At the r2SCAN+U+rVV10 level, Rb3NaCo2Cl8 (P-3m1, #164) shows an energy above the convex hull of 29 meV/atom and a mass density of 2.82 g/cm3. At the r2SCAN+U level, Sr2MnWO6 (P21/c) shows an energy above the convex hull of 0.0 meV/atom and a mass density of 6.53 g/cm3. As measured, Sr2MnWO6 (cubic, (NH4)3FeF6 type, Fm-3m) has a density of 6.59 g/cm³ (calculated from lattice constant).